Computed values

DFT-r2SCAN predicts that BaSbO2I (#63) has a volume of the unit cell (Z = 4) of 497.6 Å³.
r²SCAN+rVV10 gives the calcium cadmium tin selenide CaCdSn2Se4 (#10) a cell volume of 206.6 Å³, a number of formula units Z of 1 and a volume per atom of 25.83 Å³.
DFT-PBEsol predicts that B2 TaRu (Pm-3m) has a conventional cell volume of 31.02 Å³ and a number of atoms in the cell of 2.
optPBE-vdW gives KAg2PSe4 (#121) a cell volume V (16 atoms) of 431.7 Å³.